In3MgSr4 (Im-3m) by r2SCAN meta-GGA -> G-modulus 22 GPa, modulus of elasticity 52 GPa
Ca5Te4S (R-3m) by r2SCAN+rVV10 -> G-modulus 29 GPa, modulus of elasticity 72 GPa
Tl5Te2Cl (I4/mcm) by r2SCAN+rVV10 -> G-modulus 11.9 GPa, modulus of elasticity 31.1 GPa, Poisson's ratio 0.30, density 8.51 g/cm³, B 26.4 GPa, A_U 0.04
Zn2LaP2 (P-3m1) by r2SCAN meta-GGA -> G-modulus 39.3 GPa, modulus of elasticity 102 GPa, Poisson's ratio 0.30, density 5.49 g/cm³, B 82.0 GPa, A_U 0.78
Ga2InBaGe (Imm2) by r2SCAN meta-GGA -> G-modulus 23.4 GPa, modulus of elasticity 60.7 GPa, Poisson's ratio 0.30, density 6.25 g/cm³, B 49.5 GPa, A_U 1.7
Bi3Ag8Ca (P3m1) by r2SCAN meta-GGA -> G-modulus 17.3 GPa, modulus of elasticity 48.2 GPa, Poisson's ratio 0.39, density 9.77 g/cm³, B 72.5 GPa, A_U 0.71
Zn4Au5Ti (Pmmm) by r2SCAN meta-GGA -> G-modulus 26.6 GPa, modulus of elasticity 75.0 GPa, Poisson's ratio 0.41, density 13.5 g/cm³, B 138 GPa, A_U 5.6
Hf5CN4 (R-3m) by r2SCAN meta-GGA -> G-modulus 174 GPa, modulus of elasticity 431 GPa, Poisson's ratio 0.24, density 13.5 g/cm³, B 273 GPa, A_U 0.25
GaRh2Sc (Fm-3m) by r2SCAN meta-GGA -> G-modulus 90.0 GPa, modulus of elasticity 232 GPa, Poisson's ratio 0.29, density 9.00 g/cm³, B 182 GPa, A_U 0.00
YPtSn (Pnma) by r2SCAN meta-GGA -> G-modulus 46.3 GPa, modulus of elasticity 123 GPa, Poisson's ratio 0.33, density 10.2 g/cm³, B 117 GPa, A_U 0.41
C4H5AgN4S2 (P-1) by r2SCAN+rVV10 -> G-modulus 4.8 GPa, modulus of elasticity 12.8 GPa, Poisson's ratio 0.34, density 2.39 g/cm³, B 13.0 GPa, A_U 13